MACE-MPA-0 (machine-learned potential) run on ZnNi₂V₂O₈ in Cmce finished: bulk elastic modulus = 114 GPa